## AgAu₂In (space group P4/mmm, #123)
HSE06 hybrid DFT results
theoretical bandgap: 0.00 eV

## ordered HfS₀.₅SeTe₀.₅ (space group P3m1, #156)
PBEsol+SOC results
D(E) averaged from about 0.2 eV below to about 0.2 eV above E_F: 0.203 states/eV per atom

## SrSe₂ (space group I4/mcm, #140), conduction electrons
HSE06 + SOC results
maximum PF/τ at 300 K with a Seebeck coefficient of at least 100 μV/K in magnitude: 25 ×10¹⁰ W/(m K² s)

## C₁₅H₁₃FO₂ (space group P1̄, #2)
r2SCAN+rVV10 results
hole mass along an axis tilted 15° from [111]: 3.3 m0
hole mass along an axis tilted 22° from [11̄1]: 4.6 m0
m_h* (6° from a): 31 m0